{"formula": "GeNbSe6", "sg": "C2/m", "xc": "r2SCAN+rVV10", "interlayer sliding barrier [meV/Å^2]": 4.73, "energy barrier for interlayer sliding at the more resistant gap if two exist [meV/Å^2]": 4.73}
{"formula": "SiAs2Te4", "sg": "R-3m", "xc": "r2SCAN+D4", "interlayer sliding barrier [meV/Å^2]": 2.02, "energy barrier for interlayer sliding at the more resistant gap if two exist [meV/Å^2]": 2.02}